Simulation summary

Ti6InSi in P-6m2 by r2SCAN -> average QTAIM charge of Ti 0.60 e, average QTAIM charge of In -1.68 e, average QTAIM charge of Si -1.93 e
Sc2Sr2Sb2S in I4/mmm by r2SCAN+rVV10 -> average QTAIM charge of Sr 1.38 e, average QTAIM charge of Sc 1.48 e, average QTAIM charge of Sb -2.00 e, average QTAIM charge of S -1.72 e
TaFeRuGa in F-43m by r2SCAN -> average QTAIM charge of Ta 1.25 e, average QTAIM charge of Fe -0.36 e, average QTAIM charge of Ru -1.13 e, average QTAIM charge of Ga 0.24 e
rhombohedral Fe17Y2N3 in R-3m by r2SCAN -> average QTAIM charge of Y 1.79 e, average QTAIM charge of Fe 0.06 e, average QTAIM charge of N -1.53 e